[r2SCAN+rVV10] rhombohedral iron(III) sulfide (Fe₂S₃) (R3̄c, no. 167): calculated band-gap energy = 0.31 eV
[hybrid DFT (HSE06)] trigonal Mo₂WO₈ (P3̄m1, no. 164): calculated band-gap energy = 0.00 eV
[DFT-PBEsol] trigonal MgPbSrH₆ (P3m1, no. 156), on the lattice of BaSrMgH6: calculated band-gap energy = 1.42 eV
[r2SCAN+rVV10] Au2ScInO4 (R-3m): calculated band-gap energy = 0.61 eV
[r2SCAN+rVV10] orthorhombic TiBaTe₃ (C222₁, no. 20): calculated band-gap energy = 0.00 eV
[hybrid DFT (HSE06)] orthorhombic Pt₂Ni₃Fe₃ (Pmmm, no. 47): calculated band-gap energy = 0.00 eV
[hybrid DFT (HSE06)] tetragonal lithium barium orthosilicate (Li₂BaSiO₄) (I4̄2m, no. 121), -1% biaxial strain in the (100) plane: calculated band-gap energy = 6.46 eV
[DFT (r2SCAN)] tetragonal In₂AgY₆ (P4₂/mnm, no. 136): calculated band-gap energy = 0.00 eV
[r2SCAN+D3(BJ)] tetragonal AlMg₂NaS₄ (I4̄2m, no. 121), +2.4% biaxial strain in the (100) plane: calculated band-gap energy = 3.95 eV
[r2SCAN with spin-orbit coupling] monoclinic In₃CuK₂Se₆ (C2/c, no. 15), on the r2SCAN+rVV10 structure: calculated band-gap energy = 1.11 eV
[DFT (r2SCAN)] monoclinic CoSmC₂ (Cc, no. 9) (remark: 4f levels left out): calculated band-gap energy = 0.00 eV
[BEEF-vdW] trigonal ScYCs₂Se₄ (P3̄m1, no. 164), +3.6% biaxial strain in the (11-20) plane, other dimensions held: calculated band-gap energy = 1.63 eV
[DFT (r2SCAN)] ScRh2Ge2 (I4/mmm): calculated band-gap energy = 0.00 eV
[DFT (r2SCAN)] trigonal Ti₁₀Ge₇ (P3̄1m, no. 162): calculated band-gap energy = 0.00 eV
[DFT (r2SCAN)] cubic AlNiFeNb (F4̄3m, no. 216): calculated band-gap energy = 0.00 eV
[DFT-PBEsol] hexagonal BiAuSr (P6₃/mmc, no. 194), on the lattice of CaAuBi: calculated band-gap energy = 0.00 eV
[hybrid DFT (HSE06)] orthorhombic PdNaKTe₂ (Cmc2₁, no. 36): calculated band-gap energy = 1.34 eV
[hybrid DFT (HSE06)] monoclinic CeAcB₂O₆ (C2/c, no. 15): calculated band-gap energy = 4.26 eV
[hybrid DFT (HSE06)] orthorhombic Ag₂GeTe₂S (Cmc2₁, no. 36): calculated band-gap energy = 0.67 eV
[hybrid DFT (HSE06)] monoclinic RuCu₃Ag₄Co₄ (Cm, no. 8): calculated band-gap energy = 0.00 eV
[HISS] BiGaO3 (Cm), at 6 GPa: calculated band-gap energy = 3.68 eV
[hybrid DFT (HSE06)] trigonal CeLiNaBr₆ (P3̄1c, no. 163): calculated band-gap energy = 2.55 eV
[mBJ] rhombohedral ZnSrGe₂O₆ (R3̄, no. 148): calculated band-gap energy = 5.30 eV
[hybrid DFT (HSE06)] rhombohedral InFeO₃ (R3̄, no. 148): calculated band-gap energy = 3.48 eV